(110) tetragonal ordered SrSe0.5S0.5 surface [P4/mmm, #123], Sr2SeS termination above Sr2SeS | r²SCAN+rVV10 | γ_surf 0.53 J m⁻²
(01-16) trigonal HgNi6O7 surface [P-3m1, #164] | r²SCAN+U | γ_surf 1.18 J m⁻²